Computed values

PET-OMat-S (machine-learned potential) gives Bi2PbSn2 in I4/mmm a unit cell volume (10 atoms) of 325.6 Å³.

MACE-MPA-0 (machine-learned potential) gives HfO6Sn2 in P-31m a unit cell volume of 111.8 Å³ and a number of formula units Z of 1.

r2SCAN predicts that BCr in P63/mmc has a cell volume V of 36.39 Å³ and a number of atoms in the cell of 4.

SevenNet-l3i5 (machine-learned potential) predicts that MnS in P63/mmc has a volume of the conventional unit cell of 67.20 Å³ and a number of formula units Z of 2.

r2SCAN gives Er4Y3Ir2Po2F2 in Imm2 a unit cell volume (Z = 2) of 614.1 Å³.

PBEsol predicts that Al5N6Sc in P31m has a volume of the unit cell of 131.9 Å³ and a number of formula units Z of 1.

r2SCAN gives HfNb4Sb4 in I4/m a cell volume V of 393.3 Å³ and a number of formula units Z of 2.

rigid-ion Morse (force field) predicts that BaCaTi2O6 in P4/mmm has a cell volume (10 atoms) of 121.1 Å³.

rev-vdW-DF2 predicts that Ca2Fe2O5 in Pnma has a unit-cell volume of 442.8 Å³ and a number of formula units Z of 4.

HSE06 gives O6TaV2 in P1 a cell volume V (9 atoms) of 102.5 Å³ and a volume per atom of 11.39 Å³.

PBE predicts that AsGaInN in R3m has a cell volume (hexagonal axes) of 236.2 Å³ and a number of formula units Z of 3.

r2SCAN predicts that Au2BaS4Sn in I222 has a cell volume of 428.7 Å³ and a number of formula units Z of 2.

PET-OMat-S (machine-learned potential) predicts that Co2In in P63/mmc has a unit cell volume (Z = 2) of 84.81 Å³.

r2SCAN predicts that Ge4Ni2TiV in I4/mmm has a cell volume V (Z = 2) of 217.8 Å³ and a volume per atom of 13.62 Å³.

PBEsol predicts that Br3Cs in R-3m has a cell volume (hexagonal axes) of 434.5 Å³, a number of formula units Z of 3 and a volume per atom of 36.21 Å³.

MACE-MPA-0 (machine-learned potential) gives CoGe in Pnma a unit cell volume of 105.9 Å³ and a number of formula units Z of 4.

r2SCAN+rVV10 gives Br3Cs4I in Cmmm a unit-cell volume (16 atoms) of 790.7 Å³.

r2SCAN+U gives Ba2Fe2O5 in P4/mmm a unit-cell volume (9 atoms) of 129.1 Å³.

r2SCAN+D3 gives hcp Co in P63/mmc a volume of the unit cell (2 atoms) of 20.98 Å³ and a volume per atom of 10.49 Å³.

PET-OMat-S (machine-learned potential) gives MnSi2V in P21 a unit cell volume of 99.53 Å³ and a number of atoms in the cell of 8.

r2SCAN gives SZn in P3m1 a unit-cell volume (Z = 14) of 548.0 Å³ and a volume per atom of 19.57 Å³.

r2SCAN predicts that rhombohedral GeTe has a cell volume V (hexagonal axes, Z = 3) of 167.5 Å³.

PBEsol predicts that B6Nd in Pm-3m has a cell volume V of 69.44 Å³ and a number of atoms in the cell of 7.

PBE+D3(BJ) predicts that HfS5Se5Sn3Ti in P3m1 has a cell volume (Z = 1) of 345.0 Å³.

GFN1-xTB (tight binding) gives 2H-Se2W in P63/mmc a unit cell volume of 113.1 Å³, a number of formula units Z of 2 and a volume per atom of 18.85 Å³.

r2SCAN+SOC gives Lu4ZrAg5 in P4/mmm a volume of the unit cell (10 atoms) of 216.4 Å³.

PBEsol predicts that GePb in Cm has a unit-cell volume (Z = 8) of 445.4 Å³.

r2SCAN gives GeSb2Te4 in I-4m2 a volume of the unit cell of 445.2 Å³ and a number of atoms in the cell of 14.

GAM gives Cs2O3Pb2 in R-3m a cell volume (hexagonal axes) of 633.9 Å³ and a number of atoms in the cell of 21.

MACE-MPA-0 (machine-learned potential) predicts that Co5Ir2 in R-3m has a volume of the conventional unit cell (hexagonal axes, Z = 3) of 257.8 Å³ and a volume per atom of 12.28 Å³.

r2SCAN predicts that Ti4PS5 in C2/m has a unit cell volume of 357.0 Å³ and a number of atoms in the cell of 20.

PBE gives B10N2Ti7 in R-3m a conventional cell volume (hexagonal axes) of 499.9 Å³, a number of formula units Z of 3 and a volume per atom of 8.770 Å³.